Simulation summary

With PBE, we obtain for Mg2STe (Cm) a unit cell volume of 451.3 Å³ and a number of atoms in the cell of 16.

Calculations on EuGe2 (P-3m1) with r2SCAN yield a unit cell volume (3 atoms) of 71.40 Å³.